First-principles data

## Zr$_{3}$Pd$_{4}$Ga$_{4}$ (Immm)
r²SCAN results
formation energy relative to the convex hull: 104 meV per atom
cohesive energy (E$_{coh}$): 4.76 eV atom⁻¹
N(E$_{F}$): 0.53 per eV per atom
unrenormalized Sommerfeld coefficient γ$_{0}$: 13.9 mJ/(mol K²)
crystal density: 8.71 g/cm³

## Ba$_{2}$AgIn (P2$_{1}$/m)
r²SCAN results
formation energy relative to the convex hull: 31 meV per atom
cohesive energy (E$_{coh}$): 2.73 eV atom⁻¹
N(E$_{F}$): 0.25 per eV per atom
unrenormalized Sommerfeld coefficient γ$_{0}$: 2.32 mJ/(mol K²)
crystal density: 5.29 g/cm³

## RhTe$_{5}$ (Cmmm)
r2SCAN+rVV10 results
formation energy relative to the convex hull: 135 meV per atom
cohesive energy (E$_{coh}$): 3.17 eV atom⁻¹
N(E$_{F}$): 0.37 per eV per atom
unrenormalized Sommerfeld coefficient γ$_{0}$: 5.22 mJ/(mol K²)
crystal density: 7.08 g/cm³
energy of formation including the spin-orbit interaction: -0.109 eV atom⁻¹

## ZrTaAs (I4/mmm)
r²SCAN results
formation energy relative to the convex hull: 30 meV per atom
cohesive energy (E$_{coh}$): 6.37 eV atom⁻¹
N(E$_{F}$): 0.45 per eV per atom
unrenormalized Sommerfeld coefficient γ$_{0}$: 3.18 mJ/(mol K²)
crystal density: 10.44 g/cm³
energy of formation including the spin-orbit interaction: -0.867 eV atom⁻¹